{"formula": "4H-SiC/amorphous Sc2Ti2O7 interface", "xc": "r2SCAN with hybrid band edges", "remark": "a learned potential made the glass", "hole barrier [eV]": 2.153}